Calculated properties

Ba₂SrTeO₆ in #12; r2SCAN meta-GGA; mean electron mass 0.50 electron masses